compound	symmetry	case	functional	transition level above valence band (+1/-1) [eV]	transition level below conduction band (+1/-1) [eV]
monoclinic TlLiHPO3	No. 5	Cl(O), 4c (0.15, 0.56, 0.59)	r²SCAN+rVV10 with HSE06 band edges	3.21	1.93